Calculated properties

PBEsol gives CoTaGe [No. 62] a cell volume V (12 atoms) of 163.2 Å³.

MACE-MPA-0 (machine-learned potential) gives SrAu4As2 [No. 166] a cell volume V (hexagonal axes, Z = 3) of 452.3 Å³ and a volume per atom of 21.54 Å³.

SevenNet-l3i5 (machine-learned potential) gives HgMnSeTe [No. 8] (remark: doubtful) a cell volume V of 499.3 Å³ and a number of formula units Z of 4.

r²SCAN predicts that Li2CrO4·2H2O [P212121] has a cell volume V of 500.2 Å³ and a number of formula units Z of 4.

r2SCAN+rVV10 predicts that BeZnMgTe3 [No. 9] has a cell volume V (24 atoms) of 664.3 Å³.

SevenNet-0 (machine-learned potential) gives D022 Ni3V [No. 139] a cell volume V (8 atoms) of 89.31 Å³.

PBEsol predicts that PdIrCoY4 [No. 10] has a cell volume V of 302.5 Å³ and a number of formula units Z of 2.

PBEsol gives RhO2 [No. 225] a cell volume V (Z = 4) of 113.8 Å³.

r²SCAN gives Ga2InAuLa [No. 44] a cell volume V (10 atoms) of 221.4 Å³.

r²SCAN gives InCsS2 [No. 15] a cell volume V of 565.8 Å³ and a number of atoms in the cell of 16.

PBE+D3(BJ) predicts that ReWS2Se2 [No. 187] has a cell volume V of 108.6 Å³ and a number of atoms in the cell of 6.

r2SCAN+rVV10 gives Be2TeSe [No. 122] a cell volume V of 313.8 Å³ and a number of formula units Z of 4.

r2SCAN+rVV10 gives ZrCl [No. 166] a cell volume V (hexagonal axes) of 271.0 Å³, a number of atoms in the cell of 12 and a volume per atom of 22.58 Å³.

r2SCAN+rVV10 predicts that C7H5FO2 [No. 4] has a cell volume V of 283.2 Å³ and a number of atoms in the cell of 30.

rev-vdW-DF2 gives ZnCdSSe [No. 187] a cell volume V of 215.7 Å³ and a number of formula units Z of 2.

PBEsol gives Rb2SrCdCl6 [Fm-3m] a cell volume V (Z = 4) of 1240 Å³.

vdW-DF-C09 predicts that ScYC3N6 [No. 8] has a cell volume V of 255.1 Å³, a number of formula units Z of 2 and a volume per atom of 11.59 Å³.

r2SCAN+rVV10 gives SnSc3B [No. 221] a cell volume V of 99.55 Å³ and a number of formula units Z of 1.

SevenNet-0 (machine-learned potential) predicts that A15 Cr3Ge has a cell volume V of 96.33 Å³, a number of formula units Z of 2 and a volume per atom of 12.04 Å³.

r²SCAN predicts that Ce5Y3N8 [R-3m] has a cell volume V (hexagonal axes, Z = 3) of 756.0 Å³.

PBE+D3(BJ) predicts that GaIn3Se4 [No. 156] has a cell volume V (8 atoms) of 224.1 Å³.

r²SCAN predicts that Zn3CaFr2F12 [No. 166] has a cell volume V (hexagonal axes) of 885.1 Å³ and a number of atoms in the cell of 54.

rev-vdW-DF2 gives Cu3Ga3Al2N2H6Se9 [No. 5] a cell volume V (Z = 4) of 1828 Å³ and a volume per atom of 18.28 Å³.

r²SCAN predicts that Ti2CdBaO6 [No. 148] has a cell volume V (hexagonal axes) of 781.8 Å³ and a number of atoms in the cell of 60.

HSE06 predicts that YNiC2 [Amm2] has a cell volume V (8 atoms) of 96.02 Å³.

revPBE predicts that N6H24Sb4S3O12F12 [No. 143] (remark: it relaxed far from the starting structure) has a cell volume V (183 atoms) of 2595 Å³.

r²SCAN gives Nb2Ta2AsSb3 [No. 25] a cell volume V of 162.5 Å³, a number of formula units Z of 1 and a volume per atom of 20.32 Å³.

PET-OMat-S (machine-learned potential) predicts that YLa3GePTe2 [No. 6] has a cell volume V of 243.8 Å³ and a number of formula units Z of 1.

r²SCAN predicts that ScCu2Al [Fm-3m] has a cell volume V of 233.6 Å³, a number of atoms in the cell of 16 and a volume per atom of 14.60 Å³.

r²SCAN predicts that TaCo9Al2 [P4/mmm] has a cell volume V (12 atoms) of 140.9 Å³.

r²SCAN gives Rh6Nb7 [No. 166] a cell volume V (hexagonal axes) of 629.6 Å³ and a number of atoms in the cell of 39.

r²SCAN predicts that HfAsTe [No. 71] has a cell volume V of 270.0 Å³, a number of formula units Z of 4 and a volume per atom of 22.50 Å³.